crystal & space group & functional & result \\
\hline
RbCaBiI6 & P312 & r²SCAN shifted to the HSE06 gap+SOC & n(E ⊥ c) at 589 nm 2.44; refractive index at 589 nm for light polarized along c 2.38 \\
Cs$_2$PoBr$_4$Cl$_2$ & I4/mmm & r²SCAN shifted to the HSE06 gap+SOC & n(E ⊥ c) at 589 nm 2.42; refractive index at 589 nm for light polarized along c 2.13 \\
Li$_2$AlO(BO$_3$) & P2$_1$/c & r²SCAN shifted to the HSE06 gap & index of refraction at 589 nm along a principal axis tilted 41° from a 1.54; n$_b$(589 nm) 1.56; n(589 nm) at 47° from c 1.59 \\
C14H10BrN3O3S & P-1 & r²SCAN+rVV10 shifted to the HSE06 gap & n (λ = 589 nm, E at 39° to b) 1.66; n(589 nm) at 39° from c 2.01; index of refraction at 589 nm along a principal axis tilted 52° from a 2.19 \\